DFT results

HfRhAu2 in Pmmn, no. 59; r²SCAN; bulk elastic modulus: 190 GPa
Ni5Ge in P-1, no. 2; PBEsol; net magnetization: 0.1 μB per atom
KTlO in C2/m, no. 12; r²SCAN shifted to the HSE06 gap; long-wavelength refractive index: 2.19; ion-clamped dielectric constant: 4.81; index of refraction at 589 nm: 2.39; static electronic birefringence: 0.069; birefringence Δn at 589 nm: 0.045; direct absorption onset at α = 1 μm⁻¹: 2.55 eV
Sn4SbAs2 in P1, no. 1; BEEF-vdW; DOS near E_F (about ±0.4 eV): 0.366 states/eV per atom
Ba8Ga3FeSe4 in Cm, no. 8; HSE06; calculated E_g: 0.0 eV
Lu3Si7 in Cmmm; PBEsol; lowest optical-branch frequency at the BZ center (negative for an imaginary mode): 68.00 1/cm
Gd2S3-type Y2O3 in Pnma, F on O's site, site 4c at 0.03 0.25 0.39; DD-RSH-CAM; E(1+/0) - E_VBM: 5.37 eV; E_CBM - E(1+/0): 0.02 eV
MgC2 in P42/mnm, no. 136, Cl_{Mg} center, 1 of 16 replaced; r²SCAN; calculated largest gap near E_F: 1.662 eV; calculated gap between the highest occupied and lowest unoccupied levels: 0.601 eV